Crystal	Space group	Theory	Remark	Result
Ba$_2$PaBi$_3$	C2/m	r2SCAN	-	net magnetic moment 0.0 μB per atom
Fe$_8$Rh$_3$Pd$_2$Ni$_3$	Amm2	r2SCAN	doubtful: it relaxed to a cell whose proportions differ from the given one's by over 8%	net magnetic moment 1.9 μB per atom
Sc$_2$Ga$_3$	Cmcm	r2SCAN	-	states at the Fermi level 0.45 per eV per atom
NaZnInCl4	P21/m	r2SCAN+rVV10	-	energy above hull 26 meV/atom; cohesive energy 3.02 eV/atom; density 3.18 g/cm³